Simulation summary

## tetragonal Sr2NbTiO6 (#123)
LDA results
unit cell volume: 121.5 Å³
number of formula units Z: 1

## orthorhombic Zn2HgSe3 (#24)
r²SCAN results
unit cell volume: 536.7 Å³
number of formula units Z: 4

## Sr2TiFeO6 (P4/mmm)
r²SCAN+rVV10 results
unit cell volume: 114.6 Å³
number of formula units Z: 1

## hexagonal HgW7Si14N28 (#174)
r²SCAN results
unit cell volume (50 atoms): 700.5 Å³

## CdTe (cadmium telluride)
RPBE results
unit cell volume (8 atoms): 304.3 Å³

## cubic Pd4Mg3Al (#229)
r²SCAN results
unit cell volume (16 atoms): 243.0 Å³

## CrNiAs (P-62m)
GGA-PBE results
unit cell volume (Z = 3): 121.2 Å³

## tetragonal GeO2 (germanium dioxide) (#119)
GGA-PBE results
unit cell volume (Z = 8): 424.9 Å³

## Ag5Cu2Au (Pmm2)
r²SCAN results
unit cell volume: 127.1 Å³
number of atoms in the cell: 8

## monoclinic Sb4Se3S3 (#12)
PET-MAD-S 1.6+D3(BJ) (machine-learned potential) results
unit cell volume: 513.9 Å³
number of formula units Z: 2

## WGa4 (Im-3m)
r²SCAN results
unit cell volume: 199.6 Å³
number of formula units Z: 2

## rhombohedral LaPt4CuGa2 (#166)
r²SCAN results
unit cell volume (hexagonal axes): 418.7 Å³
number of atoms in the cell: 24
volume per atom: 17.45 Å³

## cubic In3AlN4 (#215)
GGA-PBE results
unit cell volume: 116.2 Å³
number of atoms in the cell: 8

## tetragonal CaLaS2F (#129)
r²SCAN results
unit cell volume: 228.7 Å³
number of atoms in the cell: 10

## monoclinic CuAsP (#14)
r²SCAN results
unit cell volume (Z = 4): 213.5 Å³
volume per atom: 17.79 Å³

## NaCl-type lanthanum monotelluride
PET-OMAD-S (machine-learned potential) results
unit cell volume (8 atoms): 260.8 Å³
volume per atom: 32.61 Å³

## monoclinic Rb2VO2(AsO4) (#4)
r²SCAN results
unit cell volume (20 atoms): 393.0 Å³

## Hf3AgAu2Zn6 (Immm)
PET-OMat-S (machine-learned potential) results
unit cell volume: 401.7 Å³
number of formula units Z: 2

## hexagonal SnNb3Se6 (#193)
r²SCAN results
unit cell volume (20 atoms): 481.2 Å³
volume per atom: 24.06 Å³

## orthorhombic Sn2SiGe2 (#44)
r²SCAN+rVV10 results
unit cell volume: 530.0 Å³
number of formula units Z: 4

## trigonal MgCdZn4O6 (#156)
PET-OMAD-S (machine-learned potential) results
unit cell volume: 149.7 Å³
number of formula units Z: 1

## orthorhombic Pd2AuIn2 (#36)
r²SCAN results
unit cell volume: 361.6 Å³
number of atoms in the cell: 20

## YScN2 (P4/mmm)
GGA-PBE results
unit cell volume: 52.89 Å³
number of formula units Z: 1

## orthorhombic VMn11B2C2 (#38)
GGA-PBE results
unit cell volume: 302.4 Å³
number of atoms in the cell: 32